Simulation summary

## hafnium zirconate (space group Pc, no. 7), H interstitial next to a Hf vacancy, compositionally ordered alloy
HSE06 results
net magnetic moment of the defect with charge -1: 0 Bohr magnetons
net magnetic moment of the defect with charge -3: 0 Bohr magnetons

## corundum (aluminium oxide), Ge atom occupying an Al lattice site next to a Ga atom occupying an Al lattice site
HSE06 results
remark: some electrons of Ga_Al–Ge_Al(-3) may be the host's own
net magnetic moment of the defect with charge -3: 0 Bohr magnetons

## ZrSiO4 (space group I41/amd), P on Si's site next to a vacancy of Si
HSE06 results
remark: P_Si–v_Si can rearrange into a lower defect
net magnetic moment of the defect with charge 0: 1 Bohr magnetons
net magnetic moment of the defect with charge -3: 0 Bohr magnetons

## 4H-carborundum (space group P63mc, no. 186), Si vacancy next to a Cl atom occupying a C lattice site
HSE06 results
net magnetic moment of the defect with charge 0: 1 Bohr magnetons
net magnetic moment of the defect with charge -1: 0 Bohr magnetons